First-principles data

crystal & symmetry & functional & formation energy relative to the convex hull [meV atom⁻¹] & cohesion energy [eV/atom] & calculated density [g/cc] \\
\hline
triclinic C18H42N4O4 & P-1 & r2SCAN+rVV10 & 53 & 4.26 & 1.24 \\